Calculated properties

BaAg4Ga2 (Cmmm); r²SCAN (remark: metallic, and in good metals electrons carry most of the heat); bulk/shear modulus ratio: 2.51; compressional wave velocity: 3.49 km/s; S-wave velocity V_S: 1.78 km/s; average sound velocity: 1.99 km/s; Debye temperature (Θ_D): 213 K; minimal lattice thermal conductivity (k_min): 0.50 W/(m K)
K4Ru(NO2)6 (R-3); r²SCAN; bulk/shear modulus ratio: 1.68; compressional wave velocity: 3.77 km/s; S-wave velocity V_S: 2.17 km/s; average sound velocity: 2.41 km/s; Debye temperature (Θ_D): 288 K; minimal lattice thermal conductivity (k_min): 0.73 W/(m K)
Ca2Rh4CuAs3 (P-4m2); r²SCAN (remark: metallic, and in good metals electrons carry most of the heat); bulk/shear modulus ratio: 3.68; compressional wave velocity: 4.93 km/s; S-wave velocity V_S: 2.20 km/s; average sound velocity: 2.49 km/s; Debye temperature (Θ_D): 286 K; minimal lattice thermal conductivity (k_min): 0.77 W/(m K)
CsRb3Cd2Pb2 (Pm); r²SCAN; bulk/shear modulus ratio: 2.11; compressional wave velocity: 2.02 km/s; S-wave velocity V_S: 1.09 km/s; average sound velocity: 1.21 km/s; Debye temperature (Θ_D): 102 K; minimal lattice thermal conductivity (k_min): 0.19 W/(m K)
ScNi4In8 (I4/mmm); r²SCAN (remark: metallic, and in good metals electrons carry most of the heat); bulk/shear modulus ratio: 2.41; compressional wave velocity: 4.28 km/s; S-wave velocity V_S: 2.21 km/s; average sound velocity: 2.47 km/s; Debye temperature (Θ_D): 280 K; minimal lattice thermal conductivity (k_min): 0.70 W/(m K)
orthorhombic-I ZrO2 (Pbca); r²SCAN; bulk/shear modulus ratio: 2.01; compressional wave velocity: 7.87 km/s; S-wave velocity V_S: 4.31 km/s; average sound velocity: 4.80 km/s; Debye temperature (Θ_D): 637 K; minimal lattice thermal conductivity (k_min): 1.8 W/(m K); vs measured: ZrO2 (phase not stated): longitudinal speed of sound = 7020 m/s (ceramic, sample density 5.70 g/cm3), transverse speed of sound = 3660 m/s (ceramic, sample density 5.70 g/cm3)
Sr2IrAgN (P4/mmm); r²SCAN (remark: metallic, and in good metals electrons carry most of the heat); bulk/shear modulus ratio: 1.91; compressional wave velocity: 4.17 km/s; S-wave velocity V_S: 2.31 km/s; average sound velocity: 2.58 km/s; Debye temperature (Θ_D): 272 K; minimal lattice thermal conductivity (k_min): 0.62 W/(m K)
BaPd2Sn (P63/mmc); r²SCAN (remark: metallic, and in good metals electrons carry most of the heat); bulk/shear modulus ratio: 2.50; compressional wave velocity: 3.48 km/s; S-wave velocity V_S: 1.78 km/s; average sound velocity: 1.99 km/s; Debye temperature (Θ_D): 200 K; minimal lattice thermal conductivity (k_min): 0.45 W/(m K)
BaAu2In2 (Pnma); r²SCAN (remark: metallic, and in good metals electrons carry most of the heat); bulk/shear modulus ratio: 3.20; compressional wave velocity: 2.95 km/s; S-wave velocity V_S: 1.39 km/s; average sound velocity: 1.56 km/s; Debye temperature (Θ_D): 156 K; minimal lattice thermal conductivity (k_min): 0.36 W/(m K)
ordered Sr0.5Ca2.5Zn2 (P4/mmm); r²SCAN (remark: metallic, and in good metals electrons carry most of the heat); bulk/shear modulus ratio: 1.54; compressional wave velocity: 4.06 km/s; S-wave velocity V_S: 2.40 km/s; average sound velocity: 2.65 km/s; Debye temperature (Θ_D): 258 K; minimal lattice thermal conductivity (k_min): 0.52 W/(m K)
Ba3SrBiO6 (R-3); r²SCAN; bulk/shear modulus ratio: 2.13; compressional wave velocity: 4.40 km/s; S-wave velocity V_S: 2.36 km/s; average sound velocity: 2.64 km/s; Debye temperature (Θ_D): 297 K; minimal lattice thermal conductivity (k_min): 0.73 W/(m K)
Ba5AlIr2O11 (Pnma); r²SCAN; bulk/shear modulus ratio: 2.15; compressional wave velocity: 4.54 km/s; S-wave velocity V_S: 2.43 km/s; average sound velocity: 2.72 km/s; Debye temperature (Θ_D): 322 K; minimal lattice thermal conductivity (k_min): 0.83 W/(m K)